{"compound": "amorphous B0.8Ti0.2O1.37N0.15 on top of Si", "method": "dielectric-dependent PBE0", "remark": "a learned potential made the glass; this method failed its lab check", "computed electronic band gap of the insulating layer [eV]": 6.783}
{"compound": "Ba2YBi2", "space_group": "Ibam", "method": "r2SCAN+rVV10", "principal EFG component Vzz at the Bi site [×10²¹ V/m²]": 17.2, "Bi quadrupolar asymmetry parameter ηQ": 0.23, "absolute value of the nuclear quadrupole coupling constant of bismuth [MHz]": 175, "highest nuclear quadrupole resonance frequency of bismuth [MHz]": 29.1}
{"compound": "V6Rh5Ir", "space_group": "C2/m", "method": "r²SCAN", "net magnetic moment μ [Bohr magnetons per atom]": 0.1}
{"compound": "Sc2Ni3Zn4", "space_group": "Fmmm", "method": "r²SCAN", "ΔEf [eV/atom]": -0.4}
{"compound": "Nb4V2Ga3N3", "space_group": "C2/c", "method": "r²SCAN", "nearest-neighbour V–N distance [Å]": 2.04, "nearest-neighbour Nb–N distance [Å]": 2.14, "nearest-neighbour V–Ga distance [Å]": 2.72}
{"compound": "Sr2Hg(BO3)2", "space_group": "C2/m", "method": "r²SCAN", "electron effective mass m* [m0]": 0.55}
{"compound": "IrPt4", "space_group": "R-3m", "method": "r²SCAN", "modulus of elasticity in shear [GPa]": 79.7, "tensile modulus [GPa]": 219, "transverse contraction ratio": 0.37, "density [g/cm³]": 21.4, "B [GPa]": 290, "AU": 0.34}
{"compound": "Si21.8Mg8.6B8.1Al4.3O29.7N27.4 glass", "method": "r2SCAN with HSE06's shift", "remark": "a learned potential made the glass", "computed Tauc gap [eV]": 4.996, "real part of the refractive index at 633 nm": 1.794}